{"formula": "ZnCd2SeSTe", "sg": "Pmn21", "case": "(2,2) superlattice", "xc": "PBE", "mean distance from Se to its 4 nearest neighbours [Å]": 2.644}